{"compound": "intermetallic CaAg6Al6", "space_group": "Immm", "method": "r²SCAN", "net spin moment [μB/atom]": 0.00}
{"compound": "Mn3C2 (manganese carbide)", "space_group": "Pnma", "method": "r²SCAN", "net spin moment [μB/atom]": 0.00}
{"compound": "Rb2CuVO4", "space_group": "Cmc21", "method": "r²SCAN", "net spin moment [μB/atom]": 0.00}
{"compound": "InBS3", "space_group": "Cm", "method": "r2SCAN+rVV10", "net spin moment [μB/atom]": 0.00}
{"compound": "Pt2MoO7 (platinum molybdenum oxide)", "space_group": "P21/c", "method": "PBEsol", "net spin moment [μB/atom]": 0.00}
{"compound": "TiCrIr2B2", "space_group": "P-62m", "lab value": "TiCrIr2B2 (phase not stated): saturation moment per atom 0.0083 μB (2 K, at 5 T)", "method": "r²SCAN", "remark": "the magnetic order is undecided", "net spin moment [μB/atom]": 0.12}
{"compound": "CaMnAsH (100)", "space_group": "P4/nmm", "system": "d_slab = 5.7 Å", "method": "HSE06", "net spin moment [μB/atom]": 0.94}
{"compound": "LaPrCu2O6 (lanthanum praseodymium copper oxide)", "space_group": "R-3", "system": "(2,2) superlattice", "method": "PBEsol", "net spin moment [μB/atom]": 0.15}
{"compound": "FeZnPb2O6 (iron zinc lead oxide)", "space_group": "R3", "method": "r²SCAN", "net spin moment [μB/atom]": 0.41}
{"compound": "Ba3MgNb32O56 (barium magnesium niobium oxide)", "space_group": "Pm", "method": "r²SCAN", "net spin moment [μB/atom]": 0.00}
{"compound": "Lu2CoAl3", "space_group": "P63/mmc", "method": "r²SCAN", "net spin moment [μB/atom]": 0.00}
{"compound": "Rb2CoF4", "space_group": "I4/mmm", "system": "spins alternating (110) planes", "method": "r²SCAN", "net spin moment [μB/atom]": 0.00}
{"compound": "intermetallic Nb2Mn3Fe", "space_group": "P63/mmc", "method": "r²SCAN", "net spin moment [μB/atom]": 0.00}
{"compound": "intermetallic Pt2RhCu3", "space_group": "P4/mmm", "method": "vdW-DF2", "net spin moment [μB/atom]": 0.14}
{"compound": "Ti3NbC4 (titanium niobium carbide)", "space_group": "R-3m", "method": "r²SCAN", "net spin moment [μB/atom]": 0.00}
{"compound": "intermetallic MgSc2Fe (110)", "space_group": "P4/mmm", "system": "d_slab = 4.4 Å", "method": "HSEsol", "net spin moment [μB/atom]": 0.31}
{"compound": "CePd3Ga8", "space_group": "R-3m", "method": "r²SCAN", "net spin moment [μB/atom]": 0.08}
{"compound": "Mo2Fe5SiB2", "space_group": "P4/mbm", "method": "r²SCAN", "net spin moment [μB/atom]": 0.00}
{"compound": "Sr4Ni3C5 (strontium nickel carbide)", "space_group": "C2/m", "method": "r²SCAN", "net spin moment [μB/atom]": 0.00}
{"compound": "Ba4AgGa3", "space_group": "Pmm2", "method": "r²SCAN", "net spin moment [μB/atom]": 0.07}
{"compound": "AlCr4Se8 (aluminum chromium selenide)", "space_group": "F-43m", "method": "r²SCAN", "net spin moment [μB/atom]": 0.85}
{"compound": "lanthanum ditelluride (LaTe2)", "space_group": "P4/nmm", "method": "r2SCAN+rVV10", "net spin moment [μB/atom]": 0.00}
{"compound": "MgV2Se4", "space_group": "Fd-3m", "method": "r²SCAN", "net spin moment [μB/atom]": 0.57}
{"compound": "C10H14CuN2O7S2", "space_group": "P-1", "method": "r2SCAN+rVV10", "net spin moment [μB/atom]": 0.00}